DFT results

ScGaZnO4 (R3m, no. 160), biaxial ε_∥ = +0.75%, (0001) plane
functional: MS-PBEl
computed minimum direct band gap: 2.601 eV

Sr3Al2Ge2 (Immm), (011) surface, ending in Sr over Sr and Ge
functional: DFT-r2SCAN
work function Φ: 2.87 eV

Hf4SiAs (P4/mcc, no. 124)
functional: DFT-r2SCAN
Hf 5d electron count per atom (filled states): 3.1
centre of gravity of the occupied Hf 5d states with respect to the Fermi energy: -2.08 eV
Si 3p electron count per atom (filled states): 3.0
centre of gravity of the occupied Si 3p states with respect to the Fermi energy: -3.61 eV
As 4s electron count per atom (filled states): 1.5
centre of gravity of the occupied As 4s states with respect to the Fermi energy: -12.48 eV

Tl2Pb(TeO3)2 (R-3m)
functional: r²SCAN+rVV10 shifted to the HSE06 gap
refractive index in the long-wavelength limit: 2.21
ion-clamped dielectric constant: 4.88
index of refraction at 589 nm: 2.32
long-wavelength birefringence: 0.053
double refraction for 589 nm light: 0.034
Abbe number: 14

CaCoSi (P4/nmm, no. 129), V_Si[0] center, under silicon-rich conditions
functional: r²SCAN+rVV10
defect formation energy: 3.57 eV

zinc-blende aluminum arsenide (F-43m, no. 216), Be_Al-Si_Al
functional: DFT-r2SCAN
lowest energy found at a separation of 5.68 Å relative to the nearest-neighbor pair (charge state 0): 0.09 eV

CsFe2SnCl8 (C2/m, no. 12)
functional: r²SCAN+U+rVV10
computed energy gap: 0.00 eV

hexagonal Pd2Ge
functional: DFT-r2SCAN
root-mean-square displacement of Pd along one axis at 298 K: 0.098 Å
root-mean-square displacement of Ge along one axis at 298 K: 0.092 Å

CoNi3Pd (P2_1/m, no. 11)
functional: DFT-r2SCAN
zz component of the Co electric-field-gradient tensor in its principal axis system: 2.27 ×10²¹ V/m²
η of the EFG at Co: 0.31
Co NQCC (absolute value): 23.1 MHz
highest Co NQR frequency: 4.90 MHz
zz component of the Pd electric-field-gradient tensor in its principal axis system: -2.20 ×10²¹ V/m²
η of the EFG at Pd: 0.94

HfZrRuCo (F-43m, no. 216)
functional: DFT-PBEsol
C12: 132.0 GPa
C44: 65.39 GPa
largest local spin magnetic moment μ_spin: 0.880 Bohr magnetons
Poisson's ratio (Hill): 0.333
longitudinal sound speed in the polycrystalline material: 4.934 km/s
shear sound speed (polycrystalline): 2.470 km/s

KDy2Cl7 (P2_1/c, no. 14)
functional: r²SCAN+rVV10
average on-site IFC (K): 22 N/m
average on-site IFC (Dy): 166 N/m
average on-site IFC (Cl): 74 N/m

CdInPSe (R3m, no. 160), V_In center, under the most favorable growth conditions for the defect
functional: r²SCAN+rVV10 with HSE06 band edges
formation energy at the VBM for charge state +3: 1.55 eV
formation energy at the VBM for charge state +2: 2.04 eV
formation energy at the VBM for charge state +1: 2.11 eV
formation energy at the VBM for charge state 0: 3.25 eV
formation energy at the VBM for charge state -2: 5.42 eV
formation energy at the VBM for charge state -3: 6.68 eV